| Crystal | Symmetry | Functional | Result |
|---|---|---|---|
| Ga2B3P5 | Imm2 | GGA-PBEsol | conventional cell volume 291.0 Å³; number of formula units Z 2; volume per atom 14.55 Å³ |
| rhombohedral Ta4MoC5 | R-3m, No. 166 | GGA-PBEsol | conventional cell volume (hexagonal axes) 324.3 Å³; number of formula units Z 3 |
| Sn4STe3 | C2/m | GGA-PBEsol | unit-cell volume 464.5 Å³; number of formula units Z 2 |
| Ag2CdSiTe2Se2 | C2 | r²SCAN | unit-cell volume (16 atoms) 454.9 Å³; volume per atom 28.43 Å³ |